r²SCAN+D3(BJ) predicts that a freestanding sheet of trigonal InGaSeTe (space group P3m1, #156) (layer number N = 1) has a cleavage energy of 0.26 J m-2.
HSE06+D3 gives a sheet of P2S3 (space group Pmn21) (3 layers) a cleavage energy of 0.15 J m-2.
rev-vdW-DF2 predicts that a freestanding sheet of trigonal GaTeSiAs (space group P3m1, #156) (layer number N = 1) has a cleavage energy of 0.27 J m-2.
r²SCAN+D3(BJ) gives a sheet of GaAlSe3 (space group C2/m) (1 layer) a cleavage energy of 0.30 J m-2.
r²SCAN+D3(BJ)-ATM predicts that a freestanding sheet of orthorhombic indium sulphide (space group Pbam, #55) (layer number N = 1) has a cleavage energy of 0.30 J m-2.
r²SCAN+D3(BJ) predicts that a freestanding sheet of monoclinic PdNb2S3Se3 (space group Cm, #8) (thickness of 2 layers) has a cleavage energy of 0.46 J m-2.
LDA predicts that a freestanding sheet of monoclinic cupric bromide (space group C2/m, #12) (thickness of 2 layers) has a cleavage energy of 0.28 J m-2.
rVV10 predicts that a sheet of TaMo3S4Se4 (space group Pm) (2 layers) has a cleavage energy of 0.49 J m-2.
r²SCAN+D3(BJ) predicts that a freestanding sheet of trigonal SnPt2Se6 (space group P-31m, #162) (layer number N = 1) has a cleavage energy of 0.31 J m-2.
PET-OMAD-S+D3(BJ) (machine-learned potential) gives a sheet of HfTeSe4 (space group P2/m) (3 layers) a cleavage energy of 0.65 J m-2.
r²SCAN+D3(BJ) predicts that a freestanding sheet of monoclinic MnS6F2 (space group C2/m, #12) (layer number N = 1) (remark: not the ground state) has a cleavage energy of 0.41 J m-2.
rVV10 predicts that a freestanding sheet of triclinic scandium thiophosphate (space group P-1, #2) (thickness of 2 layers) has a cleavage energy of 0.33 J m-2.
rVV10 predicts that a sheet of In3GaSe3S (space group Pm) (2 layers) has a cleavage energy of 0.34 J m-2.
rVV10 gives a freestanding sheet of monoclinic TaSn2SSe5 (space group Cm, #8) (layer number N = 1) a cleavage energy of 0.36 J m-2.
r²SCAN+D3(BJ) gives a freestanding sheet of monoclinic CuRuBr6 (space group C2/m, #12) (thickness of 2 layers) (remark: doubtful) a cleavage energy of 0.26 J m-2.
r²SCAN+D3(BJ) predicts that a freestanding sheet of trigonal HfZrVS6 (space group P312, #149) (layer number N = 1) has a cleavage energy of 0.35 J m-2.
r²SCAN+D3(BJ) gives a sheet of HfTaSe2Te2 (space group C2/m) (2 layers) a cleavage energy of 0.42 J m-2.
LDA predicts that a freestanding sheet of monoclinic MoTlOCl4 (space group C2, #5) (layer number N = 1) (remark: doubtful) has a cleavage energy of 0.31 J m-2.
rVV10 gives a freestanding sheet of orthorhombic UO2Br (space group Cmcm, #63) (thickness of 2 layers) a cleavage energy of 0.29 J m-2.
LDA gives a freestanding sheet of rhombohedral hafnium disulphide (space group R-3m, #166) (thickness of 2 layers) a cleavage energy of 0.15 J m-2.
MACE-MPA-0+D3(BJ) (machine-learned potential) gives a sheet of MnS2O6F2 (space group P-3) (3 layers) a cleavage energy of 0.17 J m-2.
rVV10 gives a freestanding sheet of triclinic PtTeCl2 (space group P-1, #2) (layer number N = 1) a cleavage energy of 0.41 J m-2.
PET-MAD-S 1.6+D3(BJ) (machine-learned potential) predicts that a freestanding sheet of rhombohedral cadmium(II) chloride (space group R-3m, #166) (thickness of 3 layers) has a cleavage energy of 0.24 J m-2.
r²SCAN+D3(BJ) gives a freestanding sheet of monoclinic BiTeSe4 (space group P2/m, #10) (layer number N = 1) a cleavage energy of 0.38 J m-2.
r²SCAN+D3(BJ) predicts that a freestanding sheet of rhombohedral ZrSeHI (space group R3m, #160) (thickness of 3 layers) has a cleavage energy of 0.61 J m-2.
PET-OMat-S+D3(BJ) (machine-learned potential) gives a freestanding sheet of monoclinic HfZrSe3Te (space group C2/m, #12) (thickness of 3 layers) a cleavage energy of 0.44 J m-2.
PET-MAD-S 1.6+D3(BJ) (machine-learned potential) gives a freestanding sheet of monoclinic Mo3S3SeTe2 (space group Cm, #8) (thickness of 2 layers) a cleavage energy of 0.47 J m-2.
r²SCAN+rVV10 predicts that a sheet of ZrTi2Te6 (space group P-31m) (1 layer) (remark: doubtful: two programs disagree under rev-vdW-DF2) has a cleavage energy of 0.34 J m-2.
LDA predicts that a freestanding sheet of orthorhombic WSnS4 (space group Pmmn, #59) (thickness of 3 layers) has a cleavage energy of 0.35 J m-2.
HSE06+D3 gives a freestanding sheet of monoclinic Pt4S3Se5 (space group Pm, #6) (layer number N = 1) a cleavage energy of 0.34 J m-2.
PET-MAD-S 1.6+D3(BJ) (machine-learned potential) gives a sheet of InGa5Se5S (space group Cm) (2 layers) a cleavage energy of 0.30 J m-2.
rVV10 predicts that a sheet of MnC2O6 (space group R-3) (1 layer) has a cleavage energy of 0.31 J m-2.